Computed values

Task: estimate the AMSET without the carriers' screening of phonons (r²SCAN's bands fitted to HSE06's, with spin-orbit coupling) result for CdBe$_{2}$Se$_{3}$ (Fdd2).
Answer: ratio of POP to total scattering rate for electrons in the pristine crystal at T = 900 K 97 %, AMSET n-type PF_best/PF_worst at 900 K and the optimal doping for the best axis 1.5, peak n-type thermoelectric power factor S²σ at 900 K along the most favorable axis, from AMSET 14.6 μW/(cm K²), AMSET n-type conductivity at 900 K for n = 10¹⁹ cm⁻³ 33 S/cm and μ$_{e}$ (n = 10¹⁹ cm⁻³, 900 K, AMSET) 21 cm² V⁻¹ s⁻¹

Task: estimate the AMSET without the carriers' screening of phonons (r²SCAN's bands fitted to HSE06's, with spin-orbit coupling) result for Sr$_{3}$Ga$_{2}$O$_{6}$ (I4/mmm).
Answer: ratio of POP to total scattering rate for electrons in the pristine crystal at T = 900 K 99 %, AMSET n-type PF_best/PF_worst at 900 K and the optimal doping for the best axis 138.8, peak n-type thermoelectric power factor S²σ at 900 K along the most favorable axis, from AMSET 3.0 μW/(cm K²), AMSET n-type conductivity at 900 K for n = 10¹⁹ cm⁻³ 9 S/cm and μ$_{e}$ (n = 10¹⁹ cm⁻³, 900 K, AMSET) 6 cm² V⁻¹ s⁻¹